Calculated properties

zincblende AlAs, complex of a C substitutional on As and a C substitutional on As / r2SCAN / lowest energy found relative to the nearest-neighbour configuration for defects 5.68 Å apart in charge state -2: -0.31 eV
wurtzite GaN in P63mc, Al on Ga's site next to Cd on Ga's site / r2SCAN / lowest energy found relative to the nearest-neighbour configuration for defects 4.5 Å apart in charge state -1: 0.04 eV
InGaZnO4 in P2/m, Al on Zn's site next to N on O's site, an ordered alloy / r2SCAN / lowest energy found relative to the nearest-neighbour configuration for defects 3.79 Å apart in charge state 0: 0.47 eV / lowest energy found relative to the nearest-neighbour configuration for defects 3.85 Å apart in charge state 0: 0.48 eV / lowest energy found relative to the nearest-neighbour configuration for defects 4.04 Å apart in charge state 0: 0.29 eV / lowest energy found relative to the nearest-neighbour configuration for defects 5.02 Å apart in charge state 0: 0.44 eV
zincblende ZnS in F-43m, no. 216, complex of the Zn vacancy and a Na substitutional on Zn / r2SCAN (remark: Na_Zn–v_Zn can rearrange into a lower defect) / lowest energy found relative to the nearest-neighbour configuration for defects 5.39 Å apart in charge state -3: -0.32 eV